Computed values

Co4Al3 (I4/mmm) was studied in DFT-PBEsol, where its D(E) averaged from about 0.2 eV below to about 0.2 eV above E_F equals 1.046 states/eV per atom, its DOS spin polarization near E_F equals -55.73 % and its highest spin moment of any atom equals 1.262 μ_B.
Within DFT (r2SCAN), LaAg7Al6O14 (R-3) is found to have a magnetization M of 0.00 μ_B/atom.
Ba2AlSbTe5 (Cmc21) was studied in r2SCAN+rVV10, where its energy above the convex hull equals 20 meV/atom, its cohesive energy (E_coh) equals 3.77 eV per atom, its density equals 5.52 g cm⁻³ and its ΔE_f with SOC equals -1.144 eV per atom.
Within r2SCAN+U, MgFeSnO4 (Imma) is found to have an energy above the convex hull of 20 meV/atom, a density of 5.26 g cm⁻³ and a ΔE_f with SOC of -2.108 eV per atom.
NiMnV2O7 (C2) was studied in r2SCAN+U (remark: without LO-TO splitting), where its maximum zone-center phonon frequency (no LO-TO splitting) equals 904 1/cm.
HfTi2O (Cmmm) was studied in DFT (r2SCAN), where its Drude plasma frequency in the a direction equals 4.5 eV, its Drude plasma frequency along b equals 3.5 eV and its ω_p (E ∥ c) equals 3.4 eV.
Within r2SCAN+rVV10, InNb4Te4Se4 (R3m) is found to have an electric field gradient (EFG) V_zz at indium nuclei of -3.29 ×10²¹ V/m², a (V_xx − V_yy)/V_zz at the In site of 0.00, a magnitude of the In quadrupole coupling constant of 61.3 MHz and a position of the highest-frequency peak in the indium NQR spectrum of 10.2 MHz.
LaYO3 (R-3) (-1.5% biaxial strain in the (11-20) plane) was studied in PET-MAD-S 1.6 (machine-learned potential), where its total energy per atom referenced to zero strain equals 3.960 meV/atom and its mean in-plane stress (negative in compression) equals -2.700 GPa.
Within DFT (r2SCAN), Mn2CoB2 (Cmmm) is found to have a color coordinate L* of 77, an a* (CIELAB colour) of 0.00, a CIELAB b* (+ yellow, − blue) of 4 and a CIELAB chroma C* of 4.
BaIrIn (P21/c) was studied in DFT (r2SCAN), where its volume-specific absorption cross-section σ_abs/V of a small sphere in H₂O (400–700 nm) equals 21 μm²/μm³ and its volume-specific absorption cross-section σ_abs/V of a small sphere in H₂O (700–1350 nm) equals 7.4 μm²/μm³.
AgCu2CoF8 (P1) was studied in r2SCAN+U+rVV10, where its elastic modulus c45 equals -6.3 GPa, its elastic modulus c46 equals 7.7 GPa and its elastic modulus c56 equals 1.1 GPa.
TiWC2 (R3m) was studied in SevenNet-0 (machine-learned potential), where its single-crystal elastic constant C44 equals 96.42 GPa, its ν_H equals 0.346, its polycrystalline longitudinal sound velocity equals 6.707 km/s, its polycrystalline shear wave velocity equals 3.257 km/s and its Debye temperature from elastic wave velocities equals 498.2 K.